DFT results

| formula | symmetry | theory | result |
|---|---|---|---|
| Bi2MgPb | #123 | optB88-vdW | unit cell volume 121.8 Å³; number of formula units Z 1 |
| AlGa2NP2 | #156 | MACE-MPA-0 (machine-learned potential) | unit cell volume 103.0 Å³; number of formula units Z 1; volume per atom 17.17 Å³ |
| rock salt SSn | #225 | PBEsol | unit cell volume 189.1 Å³; number of atoms in the cell 8 |
| PbBiAsS5 | P-1 | r2SCAN | unit cell volume (16 atoms) 416.7 Å³; volume per atom 26.04 Å³ |